Simulation summary

r2SCAN run on CaBi3O6 [R-3] finished: states at the Fermi level per eV per atom of its element (Ca 3d) = 0.030, states at the Fermi level per eV per atom of its element (Bi 6s) = 0.18, states at the Fermi level per eV per atom of its element (Bi 6p) = 0.046, states at the Fermi level per eV per atom of its element (O 2p) = 0.29